| formula | space group | functional | BSE refractive index at 589 nm |
|---|---|---|---|
| Na2PdH6 | Fm-3m, no. 225 | HSE06+BSE | 2.183 |
| ScGaN2 | Cm | HSE06+BSE | 2.635 |